We ran DFT (PBEsol) on Sc2NiZn (Amm2) and found that its formation enthalpy is -0.37 eV/atom. We ran DFT (r2SCAN) on Pt3InO6 (Cmmm) and found that its formation enthalpy is -0.88 eV/atom. When Sc$_{3}$Zn$_{4}$Al$_{2}$ (C2/m, #12) is calculated with DFT (r2SCAN), the formation enthalpy is -0.46 eV/atom. We ran r2SCAN+U+rVV10 on HgNi$_{2}$O$_{4}$ (I4$_{1}$/amd, #141) and found that its formation enthalpy is -0.78 eV/atom. We ran r2SCAN+rVV10 on CsMnCmSe$_{3}$ (Cmcm, #63) and found that its formation enthalpy is -1.63 eV/atom. We ran SevenNet-0 (machine-learned potential) on Sr$_{6}$ZrO$_{8}$ (Fm-3m, #225) and found that its formation enthalpy is -2.92 eV/atom. We ran DFT (r2SCAN) on ZrW (Imma, #74) and found that its formation enthalpy is 0.13 eV/atom. We ran DFT (r2SCAN) on BaCaCd2F8 (Pmmm) and found that its formation enthalpy is -3.29 eV/atom. When Li$_{2}$MnSiS$_{4}$ (I-4, #82) is calculated with hybrid DFT (HSE06), the formation enthalpy is -1.20 eV/atom. We ran DFT (PBEsol) on NaBrF (I4/mmm) and found that its formation enthalpy is -1.76 eV/atom. We ran vdW-DF on MgZrSi$_{2}$O$_{7}$ (C2, #5) (remark: doubtful: it includes the strain energy of another functional's geometry) and found that its formation enthalpy is -3.05 eV/atom. When Na3Li(SO4)2·6H2O (R3c) is calculated with hybrid DFT (HSE06), the formation enthalpy is -1.43 eV/atom. We ran r2SCAN+rVV10 on MgGa2As2S4 (R-3m) and found that its formation enthalpy is -0.83 eV/atom. When W$_{2}$SiP (P4mm, #99) is calculated with DFT (r2SCAN), the formation enthalpy is -0.25 eV/atom. When LiGa$_{3}$ (Cmmm, #65) is calculated with r2SCAN-L (remark: doubtful: it includes the strain energy of another functional's geometry), the formation enthalpy is -0.10 eV/atom. When ScRuAl (Pnma) is calculated with DFT (r2SCAN), the formation enthalpy is -0.64 eV/atom.